| Compound | Space group | Functional | Result |
|---|---|---|---|
| SrCa2LaNiFeNb2O12 | Cc | DFT (r2SCAN) | volume of the unit cell 979.2 Å³; number of atoms in the cell 80; volume per atom 12.24 Å³ |
| NiAu2Cu | Pmmm | hybrid DFT (HSE06) | volume of the conventional unit cell 57.39 Å³; number of formula units Z 1; volume per atom 14.35 Å³ |
| TaNbP$_{2}$ | P4/mmm, no. 123 | r2SCAN+SOC | volume of the conventional unit cell 64.55 Å³; number of formula units Z 1; volume per atom 16.14 Å³ |
| BaAl$_{2}$TiO$_{6}$ | R32, no. 155 | rigid-ion Morse (force field) | conventional cell volume (hexagonal axes, 30 atoms) 335.8 Å³ |